Simulation summary

crystal  space group  system  functional  remark  result
NaBC4O8  Cmcm  -  DFT-r2SCAN  -  V_zz at the Na nucleus 1.05 ×10²¹ V/m²; asymmetry parameter of the electric field gradient at Na 0.45; magnitude of e²qQ/h at the Na site 2.64 MHz; frequency of the uppermost Na NQR line 1.36 MHz; V_zz at the B nucleus -0.49 ×10²¹ V/m²; asymmetry parameter of the electric field gradient at B 0.19
orthorhombic Ca2BiNbO6  Cmc2_1, No. 36  -  DFT-r2SCAN  signs depend on the cell's orientation  EO coefficient r23 2.14 pm/V; EO coefficient r13 1.67 pm/V; EO coefficient r33 -1.47 pm/V; EO coefficient r42 0.94 pm/V; EO coefficient r51 0.29 pm/V
orthorhombic NbFeAl  Imma, No. 74  -  DFT-r2SCAN  -  N(E_F) 0.61 per eV per atom
Be4ZrTi  Immm  -  DFT-PBEsol  -  average volume per atom 12.2 Å^3/atom
trigonal BaNiTeO6  P312, No. 149  T = 300 K  r2SCAN+U  -  intragranular κ_lat along the a axis (grain size 100 nm) 7.9 W/(m·K); single-grain lattice thermal conductivity κ_l (b axis, 100 nm grain) 7.9 W/(m·K); intragrain lattice thermal conductivity along c for a grain size of 100 nm 3.3 W/(m·K)
hexagonal barium magnesium orthosilicate (BaMgSiO4)  P6_3, No. 173  -  DFT-r2SCAN  -  K_0 78 GPa
tetragonal Fe4CoGa  P4/mmm, No. 123  -  DFT-r2SCAN  -  heat of formation -0.08 eV/atom
trigonal Sr2MgAg6  P-3m1, No. 164  -  DFT-r2SCAN  -  V_zz at the Sr nucleus 0.29 ×10²¹ V/m²; asymmetry parameter of the electric field gradient at Sr 0.00; magnitude of e²qQ/h at the Sr site 2.15 MHz; frequency of the uppermost Sr NQR line 0.358 MHz; V_zz at the Mg nucleus -0.21 ×10²¹ V/m²; asymmetry parameter of the electric field gradient at Mg 0.00
monoclinic Ba2CaMnV2F14  C2/c, No. 15  -  r2SCAN+U  -  magnitude of e²qQ/h at the Ca site 3.14 MHz; frequency of the uppermost Ca NQR line 0.613 MHz; V_zz at the Mn nucleus 5.75 ×10²¹ V/m²; asymmetry parameter of the electric field gradient at Mn 0.73; magnitude of e²qQ/h at the Mn site 45.9 MHz; frequency of the uppermost Mn NQR line 12.7 MHz
monoclinic Cs2GeSe3  C2/m, No. 12  (001) surface plane, outermost layer Se, subsurface Cs, from the bulk band edges  DFT-HSE06  -  surface IP 5.20 eV
B1 lead sulphide  -  under uniaxial strain of +3% in the [110] direction  DFT (LDA)  -  lowest optical-branch frequency at the BZ center (negative for an imaginary mode) 68.50 cm^-1
Y3InS  Cmcm  -  r2SCAN+rVV10  -  C44 35.7 GPa; C55 44.8 GPa; C66 65.5 GPa
Zr2PtGa3  Fmmm  -  DFT-r2SCAN  -  site-resolved magnetic moment (Pt) 0.04 μB
orthorhombic Y6Rh5Ag  Immm, No. 71  -  DFT-r2SCAN  -  unscreened plasma frequency 4.34 eV; Fermi-surface rms average of v_F 5.41 ×10⁵ m/s; ρ_0λ product 15.4 ×10⁻¹⁶ Ω m²; lowest Drude plasma frequency 3.70 eV; largest principal value of ω_p 4.74 eV; figure of merit ρλ along the optimal transport axis 13.5 ×10⁻¹⁶ Ω m²
orthorhombic CaAg2In5  Immm, No. 71  Li substituting for Ag (LiAg), 1 out of 6  DFT (LDA)  -  density of states N(E) averaged over approximately E_F ± 0.4 eV 0.329 states/eV per atom
tetragonal Ga7NAs6  I-4m2, No. 119  -  r2SCAN+SOC  -  electron effective mass 0.05 m_e
tetragonal La2Y2Ag  I4/mmm, No. 139  -  DFT-r2SCAN  -  optical reflectivity R at 450 nm 64 %; optical reflectivity R at 550 nm 58 %; optical reflectivity R at 633 nm 58 %; optical reflectivity R at 650 nm 58 %
TaW2S2Se4  P3m1  at 4 GPa  rVV10  -  density of states N(E) averaged over approximately E_F ± 0.2 eV 0.336 states/eV per atom
non-crystalline La22.6Si14.5O62.9  -  -  r2SCAN+rVV10  a learned potential made the glass  density 5.12 g/cc
trigonal Tl3Cu2PdBr8  P-3m1, No. 164  -  r2SCAN+U+rVV10  -  V_zz at the Cu nucleus -5.66 ×10²¹ V/m²; asymmetry parameter of the electric field gradient at Cu 0.00; magnitude of e²qQ/h at the Cu site 30.1 MHz; frequency of the uppermost Cu NQR line 15.1 MHz
KAgCr2O7  Pnma  -  DFT-r2SCAN  -  hull distance 0.0 meV per atom; cohesion energy 4.50 eV/atom; density 3.67 g/cc
orthorhombic TlMnTiS3  Cmcm, No. 63  -  DFT-r2SCAN  -  closest Mn–S contact distance 2.31 Å; closest Ti–S contact distance 2.51 Å; closest Tl–S contact distance 3.16 Å
monoclinic InTeI  P2_1/c, No. 14  -  r2SCAN+rVV10  -  closest In–I contact distance 2.74 Å; closest In–Te contact distance 2.80 Å
rhombohedral SrCu2Ga  R-3m, No. 166  -  DFT-r2SCAN  -  average phonon frequency of the Sr atoms 93 cm^-1; average phonon frequency of the Cu atoms 146 cm^-1; average phonon frequency of the Ga atoms 144 cm^-1
Sn3Si2  R-3m  +2% biaxial strain in the (0001) plane  DFT-PBEsol  -  average volume per atom 29.3 Å^3/atom
ZrNb2Mn3  P4/mmm  -  r2SCAN + spin-orbit coupling  -  orbital magnetic moment of niobium with spins along c -0.027 μB; orbital contribution to the Nb magnetic moment with spins oriented along the a axis -0.027 μB
tetragonal Fe8Co  I4/mmm, No. 139  -  DFT-r2SCAN  -  ρλ product along the least favorable axis 10.6 ×10⁻¹⁶ Ω m²; degree of transport spin polarisation 50 %
orthorhombic Co3Ga16  Ccce, No. 68  -  DFT-r2SCAN  -  PDOS(E_F) of cobalt 3d orbitals per eV per atom of Co 0.37; PDOS(E_F) of gallium 4s orbitals per eV per atom of Ga 0.061; PDOS(E_F) of gallium 4p orbitals per eV per atom of Ga 0.11
amorphous Al95Ta5 oxide  -  -  r2SCAN+rVV10  a learned potential made the glass  Cahill–Pohl κ_min at 300 K 1.4 W/(m·K); high-temperature minimum thermal conductivity (Cahill model) 1.8 W/(m·K); speed of sound (longitudinal) 7.53 km s⁻¹; shear sound velocity 4.17 km s⁻¹
rhombohedral KCmTe2  R-3m, No. 166  -  r2SCAN+rVV10  -  electron effective mass 0.59 m_e
orthorhombic CuCoZrS4  Imma, No. 74  -  DFT-r2SCAN  -  C44 44.0 GPa; C55 35.0 GPa; C66 33.0 GPa
orthorhombic AuRhSnSe3  Cmcm, No. 63  -  DFT-r2SCAN  -  K_0 73 GPa